DFT (PBEsol) predicts that NiIr3 in Pm-3m (remark: doubtful) has a net magnetic moment of 1.45 μB per formula unit.
r2SCAN+rVV10 gives MgCdBe2Te4 in I-42m a net magnetic moment of 0.00 μB per formula unit.
r2SCAN+U gives Ra4AcMn3O12 in R-3m a net magnetic moment of 8.01 μB per formula unit.
DFT (PBEsol) predicts that MnAlSbS in R3m (remark: not the ground state) has a net magnetic moment of 4.96 μB per formula unit.